Compound, Symmetry, Method, Result
Sc2TaNbO8, #5, SevenNet-l3i5 (machine-learned potential), cell volume V 273.6 Å³; number of formula units Z 2
ScIn2Al2GaN6, #8, PET-OMat-S (machine-learned potential), cell volume V (Z = 2) 316.1 Å³; volume per atom 13.17 Å³
Ba2TlIn, #38, r²SCAN, cell volume V (Z = 4) 591.4 Å³
Ag3Cu, #59, HISS, cell volume V (8 atoms) 131.6 Å³; volume per atom 16.45 Å³
LaScGa4, #191, PBEsol, cell volume V 117.9 Å³; number of atoms in the cell 6; volume per atom 19.65 Å³
Ti4Mo2CoNi, I4/mmm, r²SCAN, cell volume V (16 atoms) 231.1 Å³
fluorite cadmium fluoride, -, revTPSS, cell volume V 159.4 Å³; number of formula units Z 4
Sc2PdAu, #123, r²SCAN, cell volume V 74.56 Å³; number of atoms in the cell 4
IrCu, #141, PBEsol, cell volume V (8 atoms) 102.6 Å³
BaGe2NbN5, #160, r²SCAN, cell volume V (hexagonal axes) 724.7 Å³; number of atoms in the cell 54
antiperovskite Sc3InN, Pm-3m, PBE, cell volume V 89.54 Å³; number of formula units Z 1; volume per atom 17.91 Å³
HfZr3Sb2As2, #156, r²SCAN, cell volume V 177.7 Å³; number of formula units Z 1; volume per atom 22.22 Å³
Ca2CoPt3, #12, TM, cell volume V (Z = 2) 211.6 Å³; volume per atom 17.64 Å³
TaW2S4Te2, Cm, rev-vdW-DF2, cell volume V (Z = 2) 377.1 Å³
W5Mo4, #139, PET-OMat-S (machine-learned potential), cell volume V 288.1 Å³; number of formula units Z 2
Co2B, I4/mcm, B3LYP, cell volume V 107.4 Å³; number of atoms in the cell 12; volume per atom 8.950 Å³